SrCF (C2/m) by HSE06 hybrid DFT => ε_inf 2.65, refractive index 1.63, birefringence Δn 0.080, reflectance R (hν < Eg) 0.057, electronic polarizability volume 4.49 Å³ per formula unit
BaCa4Co2N4 (P4/ncc, No. 130) by HSE06 hybrid DFT => ε_inf 5.94, refractive index 2.44, birefringence Δn 0.043, reflectance R (hν < Eg) 0.175, electronic polarizability volume 31.1 Å³ per formula unit
AgNiCo2F8 (Cmmm, No. 65) by HSE06 hybrid DFT => ε_inf 3.20, refractive index 1.79, birefringence Δn 0.116, reflectance R (hν < Eg) 0.080, electronic polarizability volume 14.8 Å³ per formula unit
TlCu(CO3)(OH) (P63/m) by r²SCAN+rVV10 and HSE06 => ε_inf 3.47, ε_ionic 6.39, refractive index 1.86, birefringence Δn 0.101, reflectance R (hν < Eg) 0.091, electronic polarizability volume 11.0 Å³ per formula unit
garnet-type Ca3Fe2Ge3O12 by r²SCAN+U and HSE06 => ε_inf 3.72, ε_ionic 7.86, refractive index 1.93, birefringence Δn 0.000, reflectance R (hν < Eg) 0.101, electronic polarizability volume 26.7 Å³ per formula unit [observed: refractive index 1.962 (at 589 nm)]
LaAuO3 (Pbcm) by HSE06 hybrid DFT => ε_inf 4.80, refractive index 2.19, birefringence Δn 0.408, reflectance R (hν < Eg) 0.139, electronic polarizability volume 10.1 Å³ per formula unit
LuY3O6 (C2) by r2SCAN meta-GGA => ε_inf 3.78, ε_ionic 9.01, refractive index 1.94, birefringence Δn 0.002, reflectance R (hν < Eg) 0.103, electronic polarizability volume 16.8 Å³ per formula unit
BaSrGeS4 (P21/m, No. 11) by r²SCAN and r²SCAN+rVV10 (remark: has imaginary modes) => ε_inf 4.63, refractive index 2.15, birefringence Δn 0.032, reflectance R (hν < Eg) 0.133, electronic polarizability volume 24.0 Å³ per formula unit, max. polar LO freq. 439 cm^-1
CoTi2O5 (Cmcm) by r²SCAN+U and HSE06 => ε_inf 4.81, ε_ionic 16.6, refractive index 2.19, birefringence Δn 0.101, reflectance R (hν < Eg) 0.140, electronic polarizability volume 12.3 Å³ per formula unit
orthorhombic Zr2WO4(PO4)2 by r2SCAN meta-GGA => ε_inf 3.04, ε_ionic 5.73, refractive index 1.74, birefringence Δn 0.041, reflectance R (hν < Eg) 0.073, electronic polarizability volume 26.0 Å³ per formula unit
BaTiO3 (C2221) by HSE06 hybrid DFT => ε_inf 4.76, refractive index 2.18, birefringence Δn 0.098, reflectance R (hν < Eg) 0.138, electronic polarizability volume 8.85 Å³ per formula unit [observed: BaTiO3 (P4mm): electronic permittivity 5.4; BaTiO3 (perovskite): refractive index 2.4 (optical); BaTiO3 (tetragonal, P4mm): size of the birefringence 0.055 (single crystal, 298 K, negative, n_c - n_a = -0.055)]
CsCN7 (P212121, No. 19) by r2SCAN meta-GGA => ε_inf 2.56, ε_ionic 2.28, refractive index 1.60, birefringence Δn 0.100, reflectance R (hν < Eg) 0.053, electronic polarizability volume 11.9 Å³ per formula unit